Simulation summary

GaAsO4 in #14 / r2SCAN+rVV10 with independent particles and HSE06's gap, at 589 nm / birefringence at 589 nm (if below the direct band gap): 0.066 / n at 589 nm (for ħω < direct Eg): 2.00
K3NaHfTe4 in #62 / r2SCAN+rVV10 with independent particles and HSE06's gap, at 589 nm / birefringence at 589 nm (if below the direct band gap): 0.037 / n at 589 nm (for ħω < direct Eg): 2.37